First-principles data

According to HSE06, TcCl3 (space group R-3m) has a theoretical least direct gap of 1.71 eV.